DFT results

an Al1 N3 Sc4(10-10) slab (P63/mmc) was studied in DFT (r2SCAN) (remark: on (10−10), next to Al and Sc), where its E_FS(H2 dissociation, adjacent fragments, r²SCAN) equals -0.93 eV.